Calculated properties

F6 Li1 Rh1 Sr1 in P312, no. 149 / r²SCAN / cell volume V 124.4 Å³ / number of formula units Z 1 / volume per atom 13.82 Å³
Au1 In1 S2 in P3m1, no. 156 / GGA-PBEsol / cell volume V (Z = 1) 97.03 Å³ / volume per atom 24.26 Å³